Calculated properties

## LiNbO3-type MgTiO3 [R3c], Nb on Ti's site
r2SCAN with HSE06 band edges results
spectral width of the emission at T = 300 K (h⁺ capture, initial q = 0): 0.48 eV

## K<sub>2</sub>AgAuS<sub>2</sub> [C2/m]
r2SCANh results
net spin moment: 0.00 Bohr magnetons per atom

## Mg<sub>6</sub>AuBi<sub>2</sub> [P-62m]
r2SCAN meta-GGA results
a: 7.635 angstrom
length of lattice vector c: 4.163 angstrom

## FeO(OH) in bilayer form
r2SCAN+rVV10 results
remark: this method failed a lab check: normal stiffness
out-of-plane interlayer stiffness: 195 GPa/nm

## MgB2C2 [Cmce], (111) surface, ending in B over C, B, C and BC
r2SCAN meta-GGA results
γ<sub>surf</sub>: 1.94 J m⁻²

## AuPu(PO4)2 [C2/m]
r2SCAN meta-GGA results
net spin moment: 0.25 Bohr magnetons per atom

## Zr<sub>3</sub>Rh [Cmcm]
r2SCAN meta-GGA results
relative increase in electrical resistivity with temperature at 300 K: 0.35 % per K
resistivity ρ at T = 77 K: 16 μΩ-cm
ρ<sub>wire</sub> (8 nm, 300 K, best of three axes): 74 μΩ-cm
electronic mean free path λ at T = 300 K weighted by contribution to the current: 2.4 nm
τ<sub>Drude</sub> (300 K): 6.0 fs
κ<sub>el</sub> at 300 K from the Wiedemann–Franz relation: 8.7 W/(m·K)

## C<sub>13</sub>H<sub>8</sub>N<sub>3</sub>O<sub>7</sub>Re [P-1]
r2SCAN+rVV10 results
enthalpy of formation: -0.47 eV atom⁻¹